First-principles data

r2SCAN+U run on monoclinic B4O8U (C2/c) finished: ratio of bulk modulus to shear modulus = 1.40, v_l = 7.34 km/s, transverse speed of sound = 4.44 km/s, Debye velocity = 4.91 km/s, Debye temperature T_D = 714 K, minimum lattice thermal conductivity = 2.2 W/(m·K)